First-principles data

Crystal & Symmetry & Method & Calculated E$_g$ [eV] \\
\hline
K$_3$F$_2$Cl & P$\bar{3}$m1 & AM05 & 4.9 \\
VMn & Pm$\bar{3}$m & r2SCAN meta-GGA & 0.0 \\